r2SCAN predicts that monoclinic FeAuSb4 in P2/m, #10 has a unit cell volume (6 atoms) of 142.6 Å³.
PBEsol predicts that rhombohedral AlBAs2 in R3m, #160 has a unit-cell volume (hexagonal axes) of 218.0 Å³, a number of formula units Z of 3 and a volume per atom of 18.17 Å³.
BEEF-vdW gives hexagonal Zr6TeSe5 in P-62m, #189 a unit cell volume (Z = 1) of 251.1 Å³ and a volume per atom of 20.93 Å³.
r2SCAN+D4 gives rhombohedral Ta2Mo2O11 in R-3m, #166 a cell volume V (hexagonal axes) of 694.8 Å³ and a number of atoms in the cell of 45.